Computed values

ordered Ti0.25Zr0.75O2 in I4/mmm by r²SCAN => unit cell volume (24 atoms) 253.3 Å³
TiS2 in P21/c by optB88-vdW => unit cell volume (Z = 4) 216.2 Å³
Sc2Co3Ni5 in R-3m by r²SCAN => unit cell volume (hexagonal axes) 374.7 Å³, number of atoms in the cell 30
Tl2PbF4 in I4/mmm by GGA-PBE => unit cell volume 327.3 Å³, number of atoms in the cell 14, volume per atom 23.38 Å³